Simulation summary

r2SCAN+rVV10 shifted to the HSE06 gap gives Sr₂P₂Se₆ (#148) a refractive index perpendicular to the c axis at 589 nm of 2.72 and a refractive index along the c axis at 589 nm of 2.34.
r2SCAN+rVV10 shifted to the HSE06 gap gives C₂₂H₁₂S₂ (#1) a real part of the refractive index for E ∥ b at 589 nm of 1.92, a 589 nm refractive index along an indicatrix axis inclined at 15° to a of 2.14 and a n (λ = 589 nm, E at 18° to c) of 3.05.
r2SCAN+rVV10 shifted to the HSE06 gap predicts that C₆H₄N₂O₂S₃ (#14) has a refractive index approximately perpendicular to (001) at a wavelength of 589 nm of 1.83, a real part of the refractive index for E ∥ b at 589 nm of 1.88 and a 589 nm refractive index along an indicatrix axis inclined at 10° to a of 2.08.
r2SCAN+rVV10 shifted to the HSE06 gap gives CuVO₄ (#74) an a-axis refractive index at 589 nm of 3.43, a real part of the refractive index for E ∥ b at 589 nm of 3.36 and a refractive index along the c axis at 589 nm of 2.17.
r2SCAN+rVV10 shifted to the HSE06 gap gives Nb3SBr3Cl4 (P3m1) a refractive index perpendicular to the c axis at 589 nm of 2.40 and a refractive index along the c axis at 589 nm of 3.31.
r2SCAN shifted to the HSE06 gap predicts that Na₂SnIr₂S₆ (#12) has an index of refraction at 589 nm for light polarized perpendicular to the ab-plane of 2.51, a real part of the refractive index for E ∥ b at 589 nm of 3.17 and an a-axis refractive index at 589 nm of 3.19.
r2SCAN shifted to the HSE06 gap predicts that Ac₂H₂TeS (#164) has a refractive index perpendicular to the c axis at 589 nm of 2.72 and a refractive index along the c axis at 589 nm of 2.74.
r2SCAN shifted to the HSE06 gap predicts that NbO₂F (niobium dioxyfluoride) (#38) has an a-axis refractive index at 589 nm of 2.12, a real part of the refractive index for E ∥ b at 589 nm of 2.38 and a refractive index along the c axis at 589 nm of 1.96.